| Compound | Space group | Functional | Absorptive part of the interband relative permittivity at 0.5 eV | Absorptive part of the interband relative permittivity at 0.75 eV | Absorptive part of the interband relative permittivity at 1 eV | Absorptive part of the interband relative permittivity at 1.25 eV | Absorptive part of the interband relative permittivity at 1.5 eV | Absorptive part of the interband relative permittivity at 2 eV |
|---|---|---|---|---|---|---|---|---|
| YRuB | P-6m2 | DFT (r2SCAN) | 55 | 76 | 33 | 22 | 20 | 24 |